DFT results

## Ca3MgF8 [Immm]
r²SCAN results
volume: 14.5 Å³ per atom

## Pd8Sb [I4/mmm]
r²SCAN results
remark: metallic, and in good metals electrons carry most of the heat
bulk over shear modulus: 4.99
longitudinal sound speed: 4.38 km/s
transverse sound speed: 1.74 km/s
mean sound speed: 1.98 km/s
Debye temperature: 236 K
minimum lattice thermal conductivity: 0.71 W/(m K)